Computed values

SI (Aea2) by r²SCAN+D3(BJ) -> conventional cell volume (Z = 8) 529.0 Å³
La$_{4}$NiPt$_{5}$Mn$_{2}$Si$_{8}$ (Fmm2) by r2SCAN meta-GGA -> volume of the unit cell (Z = 4) 1439 Å³
ordered Sn$_{0.5}$Ge$_{0.5}$ (P3m1) by r2SCAN meta-GGA -> unit cell volume (8 atoms) 230.4 Å³
WC-type TaC by DFT-LDA -> cell volume 22.21 Å³, number of atoms in the cell 2
TiFeP (Pnma) by DFT (PBE) -> volume of the unit cell 147.2 Å³, number of formula units Z 4
ordered K$_{0.5}$Na$_{2.5}$Sb (P3m1) by r2SCAN meta-GGA -> unit cell volume 250.3 Å³, number of atoms in the cell 8, volume per atom 31.29 Å³
RuTe$_{8}$Cl$_{2}$ (C2/c) by r²SCAN+rVV10 -> unit cell volume (44 atoms) 1298 Å³
Na$_{3}$SbCo$_{2}$O$_{6}$ (C2/m) by PET-OMat-S (machine-learned potential) -> unit-cell volume 275.2 Å³, number of formula units Z 2, volume per atom 11.47 Å³
SrInAs (P3m1) by DFT (PBEsol) -> conventional cell volume 87.60 Å³, number of formula units Z 1, volume per atom 29.20 Å³
Ta3Ti2 (I4/mmm) by DFT (PBEsol) -> cell volume (Z = 2) 170.9 Å³
Cs2PdBi2 (Cmcm) by r2SCAN meta-GGA -> unit cell volume (20 atoms) 898.8 Å³
Hf2AlRu3 (P-3m1) by DFT (PBEsol) -> conventional cell volume (6 atoms) 92.18 Å³
WReS3Te (P3m1) by HSE06+D3(BJ) -> unit cell volume 107.0 Å³, number of atoms in the cell 6, volume per atom 17.84 Å³
LiMgSn$_{4}$ (P4/mmm) by DFT (PBE) -> conventional cell volume 293.4 Å³, number of atoms in the cell 12
SnNb$_{2}$Te$_{4}$ (P2$_{1}$/c) by r²SCAN+rVV10 -> volume of the unit cell (Z = 2) 391.7 Å³, volume per atom 27.98 Å³
SrTlSCl (R3m) by r²SCAN+rVV10 -> cell volume V (hexagonal axes) 363.2 Å³, number of atoms in the cell 12, volume per atom 30.26 Å³
CaRhSi (P4/nmm) by BLYP -> unit cell volume 124.1 Å³, number of atoms in the cell 6
TaTiRe$_{2}$ (P2/m) by PET-OMAD-S (machine-learned potential) -> cell volume V (Z = 1) 61.42 Å³
Cr$_{6}$N (P$\bar{3}$1m) by DFT (PBEsol) -> conventional cell volume (7 atoms) 73.67 Å³, volume per atom 10.52 Å³
Ba2InSnP (P21/m) by DFT (PBEsol) -> unit cell volume 325.1 Å³, number of atoms in the cell 10, volume per atom 32.51 Å³
Mg$_{2}$InAlO$_{5}$ (P6$_{3}$/mmc) by r²SCAN+D4 -> conventional cell volume (Z = 2) 202.3 Å³, volume per atom 11.24 Å³
Ba$_{2}$PbWO$_{6}$ (I4/m) by DFT (PBEsol) -> cell volume (Z = 2) 316.5 Å³, volume per atom 15.82 Å³
NbAg$_{5}$ (P4/mmm) by r2SCAN meta-GGA -> unit cell volume 103.7 Å³, number of atoms in the cell 6
AgRa$_{2}$ReO$_{6}$ (Fm$\bar{3}$m) by PET-MAD-S 1.6 (machine-learned potential) -> unit cell volume (40 atoms) 633.7 Å³